Simulation summary

Crystal	Space group	Method	Result
ScHf3Sn2C2	P3m1, #156	r2SCAN	E_hull 46 meV/atom; atomization energy per atom 6.45 eV/atom; density of states at the Fermi energy 0.33 per eV per atom; unrenormalized Sommerfeld coefficient γ0 6.16 mJ/(mol K²); density ρ 9.97 g/cm^3; formation enthalpy with spin-orbit coupling -0.839 eV/atom
Ta2FeAl3	P6_3/mmc, #194	r2SCAN	E_hull 0.0 meV/atom; atomization energy per atom 5.60 eV/atom; density of states at the Fermi energy 0.36 per eV per atom; unrenormalized Sommerfeld coefficient γ0 5.10 mJ/(mol K²); density ρ 9.29 g/cm^3; formation enthalpy with spin-orbit coupling -0.373 eV/atom
Y6P2Se3S	C2/m	r2SCAN	E_hull 3 meV/atom; atomization energy per atom 5.59 eV/atom; density of states at the Fermi energy 0.31 per eV per atom; unrenormalized Sommerfeld coefficient γ0 8.6 mJ/(mol K²); density ρ 5.16 g/cm^3
Ca3Hf2NbN6	C2/m	r2SCAN	E_hull 12 meV/atom; atomization energy per atom 6.18 eV/atom; density of states at the Fermi energy 0.17 per eV per atom; unrenormalized Sommerfeld coefficient γ0 4.8 mJ/(mol K²); density ρ 7.16 g/cm^3; formation enthalpy with spin-orbit coupling -1.664 eV/atom
Sr3CaSb2	Immm	r²SCAN+rVV10	E_hull 26 meV/atom; atomization energy per atom 3.35 eV/atom; density of states at the Fermi energy 0.21 per eV per atom; unrenormalized Sommerfeld coefficient γ0 2.94 mJ/(mol K²); density ρ 4.23 g/cm^3; formation enthalpy with spin-orbit coupling -1.079 eV/atom
YAgZn10	Pmmm, #47	r2SCAN	E_hull 92 meV/atom; atomization energy per atom 1.95 eV/atom; density of states at the Fermi energy 0.28 per eV per atom; unrenormalized Sommerfeld coefficient γ0 8.0 mJ/(mol K²); density ρ 7.28 g/cm^3
La6C2N	C2/m	r²SCAN+rVV10	E_hull 3 meV/atom; atomization energy per atom 5.57 eV/atom; density of states at the Fermi energy 0.68 per eV per atom; unrenormalized Sommerfeld coefficient γ0 14.40 mJ/(mol K²); density ρ 5.96 g/cm^3
Ca2MnGaO5	Ima2	r²SCAN+U	E_hull 0.0 meV/atom; density of states at the Fermi energy 0.06 per eV per atom; unrenormalized Sommerfeld coefficient γ0 1.35 mJ/(mol K²); density ρ 4.29 g/cm^3
ScAg3Au12	P4/mmm, #123	r2SCAN	E_hull 33 meV/atom; atomization energy per atom 3.55 eV/atom; density of states at the Fermi energy 0.34 per eV per atom; unrenormalized Sommerfeld coefficient γ0 12.8 mJ/(mol K²); density ρ 16.13 g/cm^3; formation enthalpy with spin-orbit coupling -0.195 eV/atom
Y6MnAs2	P-62m, #189	r²SCAN+rVV10	E_hull 53 meV/atom; atomization energy per atom 4.74 eV/atom; density of states at the Fermi energy 0.31 per eV per atom; unrenormalized Sommerfeld coefficient γ0 6.57 mJ/(mol K²); density ρ 5.34 g/cm^3
Sr2MgPt3Al4	P-4m2, #115	r2SCAN	E_hull 88 meV/atom; atomization energy per atom 4.50 eV/atom; density of states at the Fermi energy 0.57 per eV per atom; unrenormalized Sommerfeld coefficient γ0 13.5 mJ/(mol K²); density ρ 7.23 g/cm^3; formation enthalpy with spin-orbit coupling -0.818 eV/atom
PdTiO4	Cmmm, #65	r2SCAN	E_hull 26 meV/atom; atomization energy per atom 5.22 eV/atom; density of states at the Fermi energy 0.019 per eV per atom; unrenormalized Sommerfeld coefficient γ0 0.24 mJ/(mol K²); density ρ 5.74 g/cm^3